Simulation summary

HSE06 hybrid DFT run on rhombohedral Ba2Mg3Ga (R-3m) finished: unit cell volume (hexagonal axes) = 565.9 Å³, number of atoms in the cell = 18, volume per atom = 31.44 Å³
r2SCAN meta-GGA run on monoclinic Ba7W4O19 (C2/m) finished: unit cell volume (60 atoms) = 891.6 Å³
SevenNet-0 (machine-learned potential) run on orthorhombic Zr3NbN4 (Pmm2) finished: unit cell volume (8 atoms) = 95.42 Å³
AM05+U run on rhombohedral TlBiSe2 (R3m) finished: unit-cell volume (hexagonal axes) = 355.7 Å³, number of formula units Z = 3
r2SCAN meta-GGA run on rhombohedral Co2Ga2GeAs (R3m) finished: cell volume V (hexagonal axes, Z = 3) = 263.9 Å³
HSE06 hybrid DFT run on triclinic ScSeS (P-1) finished: unit-cell volume = 128.5 Å³, number of atoms in the cell = 6, volume per atom = 21.41 Å³
r2SCAN meta-GGA run on tetragonal MoRu4Ge3 (I4/mmm) finished: cell volume (16 atoms) = 224.8 Å³, volume per atom = 14.05 Å³
r²SCAN+D3(BJ) run on monoclinic WSnS4 (Cm) finished: unit cell volume = 249.6 Å³, number of atoms in the cell = 12
r²SCAN+rVV10 run on tetragonal ZnTe (P4/nmm) finished: volume of the conventional unit cell = 110.2 Å³, number of atoms in the cell = 4, volume per atom = 27.55 Å³
PET-OMAD-S (machine-learned potential) run on hexagonal TaGe (P63/mmc) finished: conventional cell volume (Z = 2) = 85.29 Å³
GAM run on orthorhombic LaZr2Sn (Cmcm) finished: cell volume V (Z = 4) = 455.3 Å³
MACE-MPA-0 (machine-learned potential) run on hexagonal LuNi5 (P6/mmm) finished: unit cell volume (6 atoms) = 79.66 Å³
rev-vdW-DF2 run on orthorhombic As2Te3 (Pmn21) finished: unit cell volume = 337.3 Å³, number of atoms in the cell = 10
PBE+D3(BJ) run on Bi4SSeTe4 (C2/m) finished: unit cell volume = 623.9 Å³, number of formula units Z = 2
MACE-MPA-0 (machine-learned potential) run on orthorhombic Hf3ZnO (Cmcm) finished: cell volume V = 325.9 Å³, number of atoms in the cell = 20
r²SCAN+rVV10 run on triclinic AgBi3 (P-1) finished: cell volume (Z = 20) = 2442 Å³, volume per atom = 30.53 Å³
DFT (PBEsol) run on orthorhombic Ba2Se2S (Cmc21) finished: volume of the conventional unit cell (20 atoms) = 605.6 Å³
DFT (PBEsol) run on tetragonal Ba4Sb2S (I4/mmm) finished: volume of the conventional unit cell = 588.4 Å³, number of atoms in the cell = 14
HSE06+D3 run on SiBiTe3 (P-31m) finished: unit-cell volume (10 atoms) = 338.6 Å³, volume per atom = 33.86 Å³
DFT (PBEsol) run on orthorhombic PtPd4Ag2Au2 (Immm) finished: volume of the unit cell = 279.0 Å³, number of atoms in the cell = 18
optB88-vdW run on Lu2AsBi (R-3m) finished: volume of the unit cell (hexagonal axes) = 315.5 Å³, number of formula units Z = 3, volume per atom = 26.29 Å³
PET-OMat-S (machine-learned potential) run on PbMoF6 (P312) finished: unit cell volume = 145.6 Å³, number of formula units Z = 1
r2SCAN meta-GGA run on tetragonal LiScS2 (I41/amd) finished: volume of the conventional unit cell = 284.6 Å³, number of formula units Z = 4
r²SCAN+rVV10 run on Hf2ZnN (Cmcm) finished: volume of the conventional unit cell (16 atoms) = 237.1 Å³, volume per atom = 14.82 Å³
BEEF-vdW run on cubic NiSc (Pm-3m) finished: conventional cell volume = 31.96 Å³, number of formula units Z = 1
HSE06 hybrid DFT run on orthorhombic Zr2Hf2CoIrSi4 (C222) finished: conventional cell volume (20 atoms) = 339.7 Å³
DFT (PBEsol) run on orthorhombic Hf2VTa6C6 (Immm) finished: unit cell volume = 388.7 Å³, number of formula units Z = 2
r2SCAN meta-GGA run on ZrRuFeSi (Imm2) finished: unit cell volume (8 atoms) = 110.9 Å³
r²SCAN+rVV10 run on monoclinic SbS2 (C2/m) finished: unit cell volume = 574.6 Å³, number of formula units Z = 8, volume per atom = 23.94 Å³
r²SCANh run on corundum-type Ti2O3 (R-3c) finished: unit cell volume (hexagonal axes) = 312.0 Å³, number of atoms in the cell = 30
r2SCAN meta-GGA run on tetragonal NdTeCl (P4/nmm) finished: cell volume V (Z = 2) = 164.4 Å³
DFT (PBEsol) run on tetragonal VPdAl2 (P4/mmm) finished: cell volume V = 56.13 Å³, number of formula units Z = 1